formula & symmetry & functional & remark & result \\
\hline
C1 Mn1 O3 & P2/c & PET-OMat-S+D3(BJ) (machine-learned potential) & not the ground state & cell volume V (Z = 2) 109.1 Å³ \\
Mn3MoO6 & R-3 & r2SCAN+U & - & cell volume V (hexagonal axes, 60 atoms) 706.2 Å³ \\
N5 Ta1 Ti4 & C2/m & r²SCAN & - & cell volume V (20 atoms) 194.8 Å³; volume per atom 9.740 Å³ \\
Ge2 Pt1 & Pnnm & PET-OMat-S (machine-learned potential) & - & cell volume V 109.2 Å³; number of formula units Z 2 \\